| formula | symmetry | functional | result |
|---|---|---|---|
| Cu₂NiWO₅ | C2/m, no. 12 | r2SCAN+U | cell volume 458.3 Å³; number of formula units Z 4 |
| TaN | P-62m | DFT-PBEsol | cell volume V (6 atoms) 67.44 Å³; volume per atom 11.24 Å³ |
| tetragonal YC2 | I4/mmm | OFR2 | unit cell volume (6 atoms) 81.56 Å³ |
| Ti₃MoSi₂ | Fmm2, no. 42 | DFT-PBEsol | volume of the unit cell 354.6 Å³; number of atoms in the cell 24; volume per atom 14.77 Å³ |
| NaSi(CN₂)N | Pca2₁, no. 29 | DFT (r2SCAN) | unit cell volume 305.8 Å³; number of formula units Z 4 |
| IrS₂ | Pnnm, no. 58 | MACE-MPA-0 (machine-learned potential) | volume of the conventional unit cell 99.88 Å³; number of atoms in the cell 6 |
| Al₂Mo₃O₁₂ | R3̄c, no. 167 | r2SCAN+U | conventional cell volume (hexagonal axes, 102 atoms) 1639 Å³ |
| Ru₂CoAl₃ | Cmmm, no. 65 | DFT-PBEsol | unit cell volume 151.5 Å³; number of formula units Z 2 |
| AgBSSe | I2₁2₁2₁, no. 24 | PET-OMat-S (machine-learned potential) | volume of the unit cell 284.9 Å³; number of formula units Z 4 |
| Cd₇S₅Te₂ | R3m, no. 160 | DFT (r2SCAN) | cell volume (hexagonal axes) 1175 Å³; number of atoms in the cell 42 |
| ZnSnO₂ | P4/nmm, no. 129 | revPBE+D3 | unit cell volume (Z = 2) 117.6 Å³ |
| HfSiS | P4/nmm | r2SCAN+rVV10 | conventional cell volume (6 atoms) 98.64 Å³; volume per atom 16.44 Å³ |
| AgInCl₄ | C2/m, no. 12 | PBE+D3(BJ) | volume of the unit cell 300.9 Å³; number of atoms in the cell 12 |
| CaTiO₃ | P4/mbm, no. 127 | DFT (r2SCAN) | unit cell volume (10 atoms) 112.0 Å³ |
| Mg₅O₃ | R3̄m, no. 166 | DFT (r2SCAN) | cell volume (hexagonal axes, 24 atoms) 294.5 Å³; volume per atom 12.27 Å³ |
| Th₂N₂Te | P3̄m1, no. 164 | DFT (r2SCAN) | volume of the conventional unit cell 110.1 Å³; number of atoms in the cell 5 |